According to r2SCAN+rVV10, ordered W0.25Mo0.75TeS (space group P-6m2) has a states at the Fermi level per eV per atom of its element (W 5d) of 0.035, a states at the Fermi level per eV per atom of its element (Mo 4d) of 0.10, a states at the Fermi level per eV per atom of its element (Te 5s) of 0.00, a states at the Fermi level per eV per atom of its element (Te 5p) of 0.19 and a states at the Fermi level per eV per atom of its element (S 3p) of 0.005.
According to r²SCAN, MgCo6As3P (space group P-6m2) has a states at the Fermi level per eV per atom of its element (Co 3d) of 0.44, a states at the Fermi level per eV per atom of its element (As 4s) of 0.020, a states at the Fermi level per eV per atom of its element (As 4p) of 0.15 and a states at the Fermi level per eV per atom of its element (P 3p) of 0.097.
According to r²SCAN, ZrRh3In2 (space group Cmmm) has a states at the Fermi level per eV per atom of its element (Zr 4d) of 0.39, a states at the Fermi level per eV per atom of its element (Rh 4d) of 0.58, a states at the Fermi level per eV per atom of its element (In 5s) of 0.035 and a states at the Fermi level per eV per atom of its element (In 5p) of 0.26.
At the r²SCAN level, LaPt3S4 (space group Pm-3n) shows a states at the Fermi level per eV per atom of its element (La 5d) of 0.11, a states at the Fermi level per eV per atom of its element (La 4f) of 0.13, a states at the Fermi level per eV per atom of its element (Pt 5d) of 0.54 and a states at the Fermi level per eV per atom of its element (S 3p) of 0.25.
According to r²SCAN, YNb3Fe8 (space group P3m1) has a states at the Fermi level per eV per atom of its element (Y 4d) of 0.29, a states at the Fermi level per eV per atom of its element (Nb 4d) of 1.28 and a states at the Fermi level per eV per atom of its element (Fe 3d) of 0.51.
At the r²SCAN level, Ta4BC (space group P2/m) shows a states at the Fermi level per eV per atom of its element (Ta 5d) of 0.59, a states at the Fermi level per eV per atom of its element (B 2p) of 0.16 and a states at the Fermi level per eV per atom of its element (C 2p) of 0.10.
According to r²SCAN, Pu2AsS (space group R-3m) has a states at the Fermi level per eV per atom of its element (Pu 6d) of 0.16, a states at the Fermi level per eV per atom of its element (Pu 5f) of 3.15, a states at the Fermi level per eV per atom of its element (As 4s) of 0.001, a states at the Fermi level per eV per atom of its element (As 4p) of 0.058 and a states at the Fermi level per eV per atom of its element (S 3p) of 0.052.
According to r²SCAN, La2Ag3Au4 (space group Fmmm) has a states at the Fermi level per eV per atom of its element (La 5d) of 1.08, a states at the Fermi level per eV per atom of its element (La 4f) of 0.11, a states at the Fermi level per eV per atom of its element (Ag 4d) of 0.071 and a states at the Fermi level per eV per atom of its element (Au 5d) of 0.065.